First-principles data

r2SCAN+rVV10 predicts that the gold selenide Au2Se (space group No. 129) has an elastic constant (C11) of 88.0 GPa, an elastic constant (C12) of 30.7 GPa, an elastic constant (C13) of 19.9 GPa, an elastic constant (C33) of 32.5 GPa, an elastic constant (C44) of 5.0 GPa and an elastic constant (C66) of 29.7 GPa.

hybrid DFT (HSE06) predicts that Ca6SSe3Te2 (space group C2/m) has a calculated band gap of 2.49 eV.

r2SCAN+rVV10 predicts that the gold tin antimonide Au2SnSb (space group No. 166) (-1.5% biaxial strain in the (11-20) plane) has a volume of 22.4 Å³ per atom.

r2SCAN with HSE06 band edges gives antimony at the tin position in barium titanium tin oxide Ba2TiSnO6 (space group No. 225) (in the growth that favours it most) a formation energy with Fermi level in mid gap of -0.86 eV.

DFT (r2SCAN) gives intermetallic Ba3Ca2Ag3 (space group No. 63) an elastic constant (C11) of 29.9 GPa, an elastic constant (C12) of 17.3 GPa, an elastic constant (C13) of 17.9 GPa, an elastic constant (C22) of 31.8 GPa, an elastic constant (C23) of 12.2 GPa and an elastic constant (C33) of 27.7 GPa.

r2SCAN+rVV10 gives CsKCeS3 (space group C2/c) an electron density of states mass of 32 m_e, an effective density of conduction states at 300 K of 4.5e+21 per cm³, a distance to the next conduction band of 0.00 eV, a hole mass of 2.6 m_e, a hole density of states mass of 3.7 m_e and an effective density of valence states at 300 K of 1.8e+20 per cm³.

r2SCAN+U predicts that the strontium lanthanum cobalt oxide Sr2LaCoO5 (space group No. 33) has a volume of 15.0 Å³ per atom.

r2SCAN+U shifted to the HSE06 gap predicts that the sodium zinc cobalt fluoride Na2ZnCoF6 (space group No. 14) has an onset of direct absorption at 1 per μm of 6.74 eV, a calculated onset above band gap of 1.72 eV, an onset of direct absorption at 10 per μm of 7.87 eV, a direct absorption at 589 nm of 0.00 per μm and an efficiency of an ideal solar cell 0.5 μm thick by direct absorption of 0.0 %.

hybrid DFT (HSE06) predicts that the carbon-vacancy pair (C_Si–Vac_Si) in β-Si3N4 (remark: some electrons of C_Si–v_Si(-6) may be the host's own; C_Si–v_Si(-6) may not be converged; C_Si–v_Si can rearrange into a lower defect; v_Si(-4) may not be converged; v_Si can rearrange into a lower defect) has a binding energy (positive if they attract) (C_Si(-2) + v_Si(-4) → C_Si–v_Si(-6)) of -1.19 eV.

DFT (r2SCAN) predicts that MgZn7O8 (space group P3m1) has a gap slope with pressure of 12.6 meV/GPa, a calculated gap slope with log volume of -1.85 eV and a hydrostatic bulk modulus of 147 GPa.

MACE-MPA-0+D3(BJ) (machine-learned potential) predicts that the calcium lutetium zirconium oxide CaLu2ZrO6 (space group No. 146) (remark: without LO-TO splitting) has a highest zone-center phonon of 621 cm⁻¹.

r2SCAN+D3(BJ) predicts that the bismuth scandium aluminum oxide Bi2ScAlO6 (space group No. 146) has a lowest optical phonon at the zone centre (negative if imaginary) of 77.20 cm⁻¹, a mean electronic relative permittivity of 5.576, a long-wavelength refractive index (mean over directions) of 2.361 and a birefringence (extraordinary less ordinary index) of -0.061.